Simulation summary

At the hybrid DFT (HSE06) level, the (010) facet of LiCaGaN$_2$ (lithium calcium gallium nitride) (P2$_1$/c, #14) (CaGaN-terminated, with LiN beneath, from the bulk band edges) shows a conduction band minimum below the vacuum level of 0.81 eV. According to DFT (r2SCAN), the SrSbF$_5$(100) surface (Pbcm, #57) (terminated by 2 F, with Sb beneath, from the bulk band edges) has a conduction band minimum below the vacuum level of 2.08 eV. At the DFT (LDA) level, a neutral vacant S site (Va$_{S}$) (next to 1 Mo and 2 Nb) in a sheet of VMoNbS$_6$ (vanadium molybdenum niobium sulfide) (27-atom cell) (remark: doubtful) shows a conduction band minimum below the vacuum level of 6.11 eV. At the hybrid DFT (HSE06) level, the (010) surface of Na2CrO4·4H2O (P21/c) (ending in OH over H, from the bulk band edges) shows a conduction band minimum below the vacuum level of 3.36 eV.